Simulation summary

Bi₄O₂(SO₄)S₃ (space group Cm) by r2SCAN+rVV10 → volume of the conventional unit cell 525.8 Å³, number of formula units Z 2
TiSe (space group Pnma) by DFT (LDA) → volume of the conventional unit cell 131.2 Å³, number of atoms in the cell 8
Ca₂TaSnO₆ (space group P4/mmm) by MACE-MPA-0 (machine-learned potential) → volume of the conventional unit cell (10 atoms) 134.7 Å³
Gd₂WO₆ (space group P2/c) by DFT (r2SCAN) → volume of the conventional unit cell 239.2 Å³, number of formula units Z 2
UCo₄Sn (space group F4̄3m) by PET-OMat-S (machine-learned potential) → volume of the conventional unit cell (Z = 4) 337.3 Å³, volume per atom 14.05 Å³
Sc3AsSe2 (space group C2/m) by DFT (r2SCAN) → volume of the conventional unit cell (Z = 4) 494.0 Å³
Zn₃As₂ (zinc arsenide) (space group Pn3̄m) by AM05 → volume of the conventional unit cell (10 atoms) 199.7 Å³
Mg₃Ag₄Sn₂ (space group C2/m) by DFT (r2SCAN) → volume of the conventional unit cell 379.3 Å³, number of atoms in the cell 18
SnGe (space group P6̄m2) by DFT (r2SCAN) → volume of the conventional unit cell 115.1 Å³, number of formula units Z 2
Hf₂GaN (space group P6₃/mmc) by PET-OMat-S (machine-learned potential) → volume of the conventional unit cell (8 atoms) 124.6 Å³
Lu2InC (space group P63/mmc) by DFT (r2SCAN) → volume of the conventional unit cell (Z = 2) 167.5 Å³
CaBi2SnO6 (space group R3) by DFT (PBEsol) → volume of the conventional unit cell (hexagonal axes, 30 atoms) 439.2 Å³